r2SCAN+rVV10 predicts that a film of Co2Al9(101) on As(0001) has a shortest distance across of 2.22 Å.

hybrid DFT (HSE06) gives V4Rh5As5 (space group I-4) a computed band gap of 1.34 eV.

r2SCAN+U+rVV10 predicts that Cs2TlTiCl6 (space group P-1) has an energy above hull of 13 meV/atom, a density of 3.83 g/cm³ and a formation energy with spin-orbit coupling of -1.946 eV/atom.

DFT-PBEsol gives CoCuIn2 (space group Imm2) a lowest optical phonon at the zone centre (negative if imaginary) of 82.22 cm⁻¹.

r2SCAN with HSE06 band edges predicts that N on the O site (NO) in RbSmO2 (space group R-3m) (remark: 4f levels left out) has a transition level above valence band (+1/0) of 1.46 eV and a transition level below conduction band (+1/0) of 3.47 eV.

r2SCAN shifted to the HSE06 gap predicts that Tl2RuOF5 (space group I4mm) has a refractive index at long wavelengths of 1.89, an electronic permittivity of 3.57, a refractive index at 589 nm of 1.96, a birefringence at long wavelengths of 0.102, a birefringence at 589 nm of 0.117 and an onset of direct absorption at 1 per μm of 2.75 eV.

hybrid DFT (HSE06) gives Co on the Zr site (CoZr) in PZT 50/50 (space group P4mm) a transition level above valence band (-1/-2) of 1.25 eV and a transition level below conduction band (-1/-2) of 2.22 eV.

DFT (r2SCAN) gives MgPtTeO6 (space group P-31c) a strongest infrared line of 534 cm-1, a strongest infrared line's intensity of 2919 km/mol, a total infrared intensity of 5068 km/mol and a highest polar longitudinal frequency of 706 cm-1.

r2SCAN+rVV10 predicts that C19H12INO (space group P21) has a field gradient Vzz (O) of 25.2 ×10²¹ V/m², a field gradient's asymmetry (O) of 0.59, a quadrupole coupling size (O) of 15.6 MHz, a highest NQR line (O) of 4.42 MHz, a field gradient Vzz (N) of 3.02 ×10²¹ V/m² and a field gradient's asymmetry (N) of 0.19.

DFT (r2SCAN) predicts that Cu0.56Y0.21Al0.08Si0.15 glass (remark: a learned potential made the glass; not converged) has a thermopower at 300 K of 2.1 μV/K.

DFT (r2SCAN) gives calcium selenite (space group P21/c) a shortest distance from O to its first shell of neighbours of 1.699 Å and a longest distance from O to its first shell of neighbours of 1.725 Å.

rev-vdW-DF2 gives SnTiS2Se2 (space group P3m1) (external pressure of 4 GPa) a computed band gap of 0.00 eV.

DFT (r2SCAN) gives SrZnF6 (space group P-1) an electrons per atom (filled shells, Zn 3d) of 9.9, a band centre from the valence band top (filled shells, Zn 3d) of -3.41 eV, an electrons per atom (filled shells, F 2p) of 5.5 and a band centre from the valence band top (filled shells, F 2p) of -2.61 eV.

DFT (r2SCAN) predicts that HfZr3C2Sb2 (space group P3m1) has a unscreened plasma energy of free electrons of 4.85 eV, a least unscreened plasma energy over polarisations of 3.84 eV, a lowest plasmon of 18.37 eV, a plasmonic quality −ε1/ε2 at 633 nm of 0.29, a sunlight absorbed by an opaque piece of 43 % and a daylight through a 10 nm film of 33 %.

DFT (r2SCAN) predicts that Ce2MnO2Te2 (space group C2/m) has an electron density of states mass of 1.3 m_e, an effective density of conduction states at 300 K of 3.8e+19 per cm³, a distance to the next conduction band of its spin of 0.14 eV, a hole mass of 28 m_e, a hole density of states mass of 17 m_e and an effective density of valence states at 300 K of 1.7e+21 per cm³.

r2SCAN+rVV10 predicts that Cs2Pd2Au (space group R-3m) has a magnetic moment of 0.05 μB/atom.

r2SCAN+rVV10 predicts that C15H21N2P (space group P-1) has an electrons per atom (filled shells, N 2p) of 4.1 and a band centre from the valence band top (filled shells, N 2p) of -4.28 eV.

r2SCAN+rVV10 gives a neutral Cd vacancy (VCd) in HgCd4Se5 (space group R3m) (3a position, fractional coordinates 0, 0, 0.4, cadmium-rich environment) a formation energy of 3.19 eV.

DFT (r2SCAN) predicts that HfCoSi (space group Cmcm) has a mean Bader charge (Hf) of 1.53 e, a mean Bader charge (Co) of -0.81 e and a mean Bader charge (Si) of -0.72 e.

hybrid DFT (HSE06) gives AgPb4V3O12 (space group P63) a computed least direct gap of 4.07 eV, a density of 6.39 g/cm³ and an energy above competing phases of 9 meV/atom.

r2SCAN+rVV10 gives Ge substituting for Ga in YGaAl2N4 (space group Pm) (1 in 4) a substitution energy of 2.20 eV.

DFT (r2SCAN) predicts that RhPd2Sb4 (space group C2/m) (remark: metallic, and in good metals electrons carry most of the heat) has a bulk over shear modulus of 2.35, a longitudinal sound speed of 4.31 km/s, a transverse sound speed of 2.25 km/s, a mean sound speed of 2.52 km/s, a Debye temperature of 269 K and a minimum lattice thermal conductivity of 0.63 W/(m K).

DFT (r2SCAN) predicts that Fe2Rh (space group I4/mmm) has a wavelength (dip in reflectance) of 410 nm and a reflectance (dip in reflectance) of 55 %.

r2SCAN+rVV10 gives Tl3AsS3 (space group P213) a shear modulus of 10 GPa and a Young's modulus of 26 GPa.